Sr<sub>4</sub>Zr<sub>3</sub>TiO<sub>12</sub> (P2<sub>1</sub>, no. 4) by DFT-HSE06 → net magnetic moment 0.00 μB/formula unit
Ti<sub>3</sub>TaN<sub>4</sub> (I4/mmm, no. 139) by DFT-r2SCAN → net magnetic moment 0.00 μB/formula unit
LaFeCoSi<sub>2</sub> (I-4m2, no. 119) by DFT-r2SCAN → net magnetic moment 0.00 μB/formula unit
HoRhCuSi<sub>2</sub> (P4/nmm, no. 129) by DFT-r2SCAN (remark: 4f moments left out) → net magnetic moment 0.00 μB/formula unit
Li<sub>4</sub>Co<sub>3</sub>Ti<sub>3</sub>Sb<sub>2</sub>O<sub>16</sub> (Cm, no. 8) by r2SCAN+U+rVV10 → net magnetic moment 0.00 μB/formula unit
Fe<sub>6</sub>Pd<sub>3</sub>PtNi<sub>4</sub> (P1, no. 1) by HSE03 (remark: doubtful: the cells may be in different spin or electronic states, so their differences needn't come from the stated change; another spin order may be lower) → net magnetic moment 23.52 μB/formula unit
Co<sub>3</sub>Mn<sub>7</sub>O<sub>16</sub> (Pm, no. 6) by r2SCAN+U → net magnetic moment 14.00 μB/formula unit
Y<sub>8</sub>CoAu<sub>2</sub> (C2/m, no. 12) by DFT-r2SCAN → net magnetic moment 0.00 μB/formula unit
beta-copper(I) azide by r2SCAN+rVV10 → net magnetic moment 0.00 μB/formula unit
Ti2CoPd (P4/mmm) by DFT-r2SCAN → net magnetic moment 0.21 μB/formula unit
MgSc6S8 (Fm-3m) by DFT-r2SCAN → net magnetic moment 0.00 μB/formula unit
CaBiF<sub>7</sub> (P2<sub>1</sub>/m, no. 11) by DFT-r2SCAN → net magnetic moment 0.00 μB/formula unit
NaPd<sub>2</sub>GaSe<sub>4</sub> (Pmmn, no. 59) by DFT-HSE06 → net magnetic moment 0.00 μB/formula unit
Ra5Nb10O19 (I4/mmm) by DFT-r2SCAN → net magnetic moment 0.00 μB/formula unit
Fe<sub>2</sub>Co<sub>5</sub>Ni<sub>2</sub>Pd<sub>3</sub> (C2/m, no. 12) by DFT-r2SCAN (remark: another spin order may be lower) → net magnetic moment 17.97 μB/formula unit
Ti<sub>8</sub>Ta<sub>2</sub>Nb (C2/m, no. 12) by DFT-r2SCAN → net magnetic moment 1.51 μB/formula unit
rubidium phosphate (P2<sub>1</sub>3, no. 198) by DFT-r2SCAN → net magnetic moment 0.00 μB/formula unit
Be2TeO5 (C2/c) by DFT-r2SCAN → net magnetic moment 0.00 μB/formula unit
SrBiFeTiO<sub>6</sub> (R3, no. 146) by r2SCAN+U → net magnetic moment 0.00 μB/formula unit
K<sub>3</sub>Ag<sub>3</sub>As<sub>2</sub> (R-3m, no. 166) by DFT-HSE06 → net magnetic moment 0.00 μB/formula unit
PtSe (P4<sub>2</sub>/m, no. 84) by DFT-r2SCAN → net magnetic moment 0.00 μB/formula unit
orthoferrite SmFeO<sub>3</sub> by optB86b-vdW (remark: in its own antiferromagnetic order; 4f moments left out) → net magnetic moment 0.00 μB/formula unit
BiVO4 (P21/c) by DFT-r2SCAN → net magnetic moment 0.00 μB/formula unit
Ba2CuO2Cl (R-3m) by DFT-r2SCAN → net magnetic moment 0.00 μB/formula unit
MnAl2 (Fddd) by DFT-PBEsol (remark: another spin order may be lower) → net magnetic moment 1.00 μB/formula unit
Ba<sub>3</sub>Sn<sub>2</sub>RuO<sub>9</sub> (P-3m1, no. 164) by DFT-PBE (remark: another spin order may be lower) → net magnetic moment 2.00 μB/formula unit
Sc<sub>3</sub>ZnN (Pm-3m, no. 221) by DFT-r2SCAN → net magnetic moment 0.00 μB/formula unit
hexagonal Laves phase ZrOs<sub>2</sub> by DFT-PBE → net magnetic moment 0.00 μB/formula unit
Ca<sub>4</sub>HfAs<sub>4</sub> (Pnma, no. 62) by DFT-r2SCAN → net magnetic moment 0.00 μB/formula unit
Tm<sub>3</sub>YO<sub>6</sub> (Ia-3, no. 206) by DFT-HSE06 (remark: 4f moments left out) → net magnetic moment 0.00 μB/formula unit
CuIn<sub>2</sub>AsS<sub>2</sub> (I-4m2, no. 119) by DFT-r2SCAN → net magnetic moment 0.00 μB/formula unit
chromium sulfide bromide (Pmmn, no. 59) by DFT-HSE06 → net magnetic moment 3.0 μB/formula unit